We ran r²SCAN on rhombohedral calcium yttrium fluoride Ca13Y6F43 (R3) and found that its electron mass (in the ab plane) is 1.9 m_e and its electron mass (along c) is 2.2 m_e.
When Cs2BiSb2 (Fmmm) is calculated with r2SCAN+rVV10, the electron mass (along a) is 1.1 m_e, the electron mass (along b) is 2.7 m_e and the electron mass (along c) is 6.7 m_e.
We ran r2SCAN+U on hexagonal manganese tin oxide Mn3SnO8 (P63mc) and found that its electron mass (in the ab plane) is 1.4 m_e and its electron mass (along c) is 1.4 m_e.
When rhombohedral sodium lead plutonium oxide NaPb2PuO6 (R3) is calculated with r²SCAN, the electron mass (in the ab plane) is 9.3 m_e and the electron mass (along c) is 18 m_e.
We ran r²SCAN on monoclinic Na2SrMg(PO4)2 (C2/c) and found that its electron mass (at 12° from the normal to the ab plane) is 0.46 m_e and its electron mass (across that direction) is 0.49 m_e.
When Y2CoTiO6 (P21/c) is calculated with r2SCAN+U, the electron mass (along b) is 1.9 m_e, the electron mass (at 26° from the normal to the bc plane) is 3.7 m_e and the electron mass (at 6° from [10−1]) is 11 m_e.
When NaIn(PO4)F (C2/c) is calculated with r²SCAN, the electron mass (at 18° from the normal to the ab plane) is 0.49 m_e, the electron mass (along b) is 0.50 m_e and the electron mass (at 18° from a) is 0.55 m_e.
We ran r2SCAN+rVV10 on monoclinic sodium thallium copper chloride NaTlCuCl6 (C2) and found that its electron mass (along b) is 5.9 m_e.
When monoclinic Hg3USe2F6 (C2/m) is calculated with r2SCAN+rVV10, the electron mass (at 5° from a) is 1.9 m_e, the electron mass (along b) is 2.4 m_e and the electron mass (at 5° from the normal to the ab plane) is 11 m_e.
When monoclinic Tl2UO2F4 (C2/m) is calculated with r2SCAN+rVV10, the electron mass (at 3° from c) is 33 m_e and the electron mass (along b) is 42 m_e.
When Rb2Mg(SeO3)2 (R-3m) is calculated with r²SCAN, the electron mass (in the ab plane) is 1.8 m_e and the electron mass (along c) is 16 m_e.
We ran r2SCAN+rVV10 on rhombohedral cesium lithium yttrium bromide (R-3m) and found that its electron mass (in the ab plane) is 1.8 m_e and its electron mass (along c) is 5.5 m_e.
When PdAs2O6 (P-31m) is calculated with r²SCAN, the electron mass (in the ab plane) is 2.9 m_e and the electron mass (along c) is 3.5 m_e.
We ran r2SCAN+rVV10 on monoclinic thallium titanium sulfide Tl4TiS4 (P21/c) and found that its electron mass (along b) is 3.6 m_e, its electron mass (normal to the ab plane) is 4.9 m_e and its electron mass (along a) is 6.6 m_e.
When hexagonal bismuth orthophosphate (P3121) is calculated with r²SCAN, the electron mass (in the ab plane) is 2.1 m_e and the electron mass (along c) is 0.65 m_e.
We ran r²SCAN on monoclinic AgScP2O7 (P21/c) and found that its electron mass (at 7° from a) is 0.55 m_e, its electron mass (along b) is 0.70 m_e and its electron mass (at 7° from the normal to the ab plane) is 0.74 m_e.